K2AgIn3Se6 [C2/c] (on the r2SCAN+rVV10 structure) was studied in B3LYP, where its calculated energy gap equals 2.38 eV. orthorhombic In2PdGd [Cmcm, no. 63] was studied in r2SCAN, where its electron occupation of the 5d subshell per gadolinium atom equals 2.1, its gadolinium 5d band centre (filled states only, Fermi level at zero) equals -2.34 eV, its electron occupation of the 4f subshell per gadolinium atom equals 7.0, its gadolinium 4f band centre (filled states only, Fermi level at zero) equals -5.83 eV, its electron occupation of the 4d subshell per palladium atom equals 9.3 and its palladium 4d band centre (filled states only, Fermi level at zero) equals -3.39 eV.